When PbSn3Br8 (space group R-3m) is calculated with r2SCAN+rVV10, the mean electron mass is 0.48 electron masses.
We ran r²SCAN on Ag2TeO4 (space group C2/c) and found that its mean electron mass is 0.35 electron masses.
When PtCaH2 (space group R-3m) is calculated with GGA-PBEsol, the mean electron mass is 0.19 electron masses.
We ran r2SCAN+rVV10 on Tl3Ge2Cl7 (space group I4/mmm) and found that its mean electron mass is 0.29 electron masses.
When CdAs2 (cadmium diarsenide) (space group Pna2_1) is calculated with r2SCAN+rVV10, the mean electron mass is 0.26 electron masses. In the lab, CdAs2 (I4122) shows an electron mass of 0.2 m_e.
When SnHgZnGeP4 (space group I-4) is calculated with PBEsol+D3(BJ), the mean electron mass is 0.06 electron masses.
When TlKS2 (space group P-6m2) is calculated with GGA-PBEsol, the mean electron mass is 0.33 electron masses.
When HfGe5N8 (space group I-4) is calculated with r²SCAN, the mean electron mass is 0.24 electron masses.
We ran TASK on TeSe3O (space group P1) (+3% biaxial strain in the (001) plane, other dimensions held) (remark: doubtful) and found that its mean electron mass is 1.17 electron masses.
When AgRbS (space group P6_3/mmc) is calculated with r2SCAN+rVV10, the mean electron mass is 0.16 electron masses.
When Cr2PdAg2O6 (space group C2/m) is calculated with r2SCAN+U, the mean electron mass is 1.30 electron masses.
We ran r²SCAN on Cr2Tl3KO8 (space group P-3m1) and found that its mean electron mass is 1.70 electron masses.
We ran TASK on ZrTiO4 (space group P-421m) (+1% uniaxial strain along [001]) (remark: doubtful) and found that its mean electron mass is 4.19 electron masses.
We ran r2SCAN+rVV10 on C7H6N4O2 (space group P2_1/c) and found that its mean electron mass is 1.80 electron masses.
When C32H32Br2N4Pd (space group P-1) is calculated with r2SCAN+rVV10, the mean electron mass is 23.00 electron masses.
We ran r2SCAN+rVV10 on Rb2PbPdBr6 (space group Fm-3m) and found that its mean electron mass is 1.20 electron masses.
We ran PBEsol+D3(BJ) on ZnMg2STe2 (space group Imm2) and found that its mean electron mass is 0.19 electron masses.
When C16H12BF4FeNO2 (space group P-1) is calculated with r2SCAN+rVV10, the mean electron mass is 36.00 electron masses.
When In4Ag4S6TeSe (space group P1) is calculated with optB88-vdW, the mean electron mass is 0.07 electron masses.
When ZnRb2Se2 (space group Ibam) is calculated with r²SCAN, the mean electron mass is 0.25 electron masses.
When AlYSc2N4 (space group Cmm2) is calculated with HLE17, the mean electron mass is 0.36 electron masses.
We ran r2SCAN+rVV10 on RhPbH2F8 (space group C2/m) and found that its mean electron mass is 18.00 electron masses.
We ran r²SCAN on Ag3NaF4 (space group Pmmn) and found that its mean electron mass is 0.57 electron masses.
When SnRb2ClBr5 (space group I4mm) is calculated with vdW-DF, the mean electron mass is 0.38 electron masses.